CuTmLa2S5 (Cmc21, #36) / r2SCAN meta-GGA / unit cell volume: 784.1 Å³ / number of atoms in the cell: 36